When a tetragonal TaO2(100)/monoclinic Ba2ZnO3(010) Schottky contact is calculated with r2SCAN+rVV10 with HSE06 band edges (remark: this method failed a lab check: a barrier's change between two metals on one substrate), the n-type Schottky barrier height is 3.65 eV and the p-type Schottky barrier height is 0.82 eV.

We ran r2SCAN with HSE06 band edges on SrVO3 deposited on GaSb(001) (remark: this method failed its lab check) and found that its n-type Schottky barrier height is 0.46 eV and its p-type Schottky barrier height is 0.07 eV.

We ran r2SCAN+rVV10 with HSE06 band edges on monolayer phosphorene on Cu3Au(111) (remark: this method failed a lab check: a barrier's change between two contacts, against spectra) and found that its n-type Schottky barrier height is 0.435 eV and its p-type Schottky barrier height is 1.08 eV.

When a hexagonal PdTe(10-10)/tetragonal CuBS2(110) Schottky contact is calculated with r2SCAN+rVV10 with HSE06 band edges (remark: this method failed a lab check: a barrier's change between two metals on one substrate), the n-type Schottky barrier height is 1.50 eV and the p-type Schottky barrier height is 1.23 eV.